When Hf$_{4}$GaAlC$_{2}$ (P$\bar{6}$m2, #187) is calculated with DFT-r2SCAN, the ΔE$_{f}$ is -0.81 eV per atom.
We ran DFT-r2SCAN on Th$_{5}$GeS$_{4}$ (Immm, #71) and found that its ΔE$_{f}$ is -1.82 eV per atom.
When Hf$_{2}$TiV$_{2}$Se$_{10}$ (P$\bar{3}$m1, #164) is calculated with DFT-HSE06 (remark: doubtful: it includes the strain energy of another functional's geometry), the ΔE$_{f}$ is -1.17 eV per atom.
When SrCu3Rh4O12 (Im-3) is calculated with DFT-r2SCAN, the ΔE$_{f}$ is -1.13 eV per atom.
When La$_{7}$SiBi$_{2}$N$_{2}$ (I4/mmm, #139) is calculated with r2SCAN+rVV10, the ΔE$_{f}$ is -1.14 eV per atom.
We ran r2SCAN+rVV10 on BaTiAs$_{2}$ (Cmcm, #63) and found that its ΔE$_{f}$ is -1.15 eV per atom.
When Cs$_{4}$IrO$_{4}$ (C2/m, #12) is calculated with DFT-r2SCAN, the ΔE$_{f}$ is -1.34 eV per atom.
When InRhTiO5 (P21/c) is calculated with DFT-r2SCAN, the ΔE$_{f}$ is -2.05 eV per atom.
When Cs3La2US6 (C2/m) is calculated with r2SCAN+rVV10, the ΔE$_{f}$ is -2.05 eV per atom.
We ran DFT-r2SCAN on YMgSn$_{2}$ (I$\bar{4}$2m, #121) and found that its ΔE$_{f}$ is -0.56 eV per atom.
When YMg$_{5}$Ag$_{2}$ (Immm, #71) is calculated with DFT-r2SCAN, the ΔE$_{f}$ is -0.15 eV per atom.
When Sr2Pd4GeAs3 (P-4m2) is calculated with DFT-r2SCAN, the ΔE$_{f}$ is -0.80 eV per atom.
When Sn$_{5}$Pb$_{2}$Si$_{3}$ (Imm2, #44) is calculated with DFT-r2SCAN, the ΔE$_{f}$ is 0.20 eV per atom.
We ran DFT-r2SCAN on Nb$_{5}$Si$_{2}$As (I4/mcm, #140) and found that its ΔE$_{f}$ is -0.71 eV per atom.
We ran r2SCAN+rVV10 on SrCd2ZnSe4 (I-4) and found that its ΔE$_{f}$ is -1.02 eV per atom.
We ran DFT-r2SCAN on CePu$_{2}$N$_{4}$ (Fd$\bar{3}$m, #227) and found that its ΔE$_{f}$ is -1.43 eV per atom.